Computed values

r²SCAN gives the (112) surface of Fe3Al2Si4 (Cmcm) (no spin) a work function of 4.53 eV. r²SCAN gives intermetallic PdGa6(2 2 1) (Cmcm, No. 63) a work function of 4.28 eV. r²SCAN predicts that the (0001) surface of Ca2LaCu6 (P6/mmm) (ending in half a plane of Ca2La over 6 Cu) has a work function of 2.62 eV. GGA-PBEsol gives intermetallic Co3Ni(1 0 0) (I4/mmm, No. 139) (d_slab = 3.5 Å) a work function of 4.86 eV. r2SCAN+rVV10 gives the (1 1 1) surface plane of Hf2Sb3 (hafnium antimonide) (P4/nmm, No. 129) a work function of 4.39 eV. SOGGA predicts that Nb2O2F3(0 0 1) (C2/c, No. 15) (d_slab = 5.4 Å) has a work function of 4.61 eV. N12 gives a Cl-for-Se substitution (next to 1 Hf and 2 Ti) in a sheet of HfTi2VSe8 (hafnium titanium vanadium selenide) (1 out of 16) a work function of 5.18 eV. r²SCAN gives the (0 1 0) surface plane of Co3Ga2Ge2 (cobalt gallium germanide) (Immm, No. 71) a work function of 4.70 eV.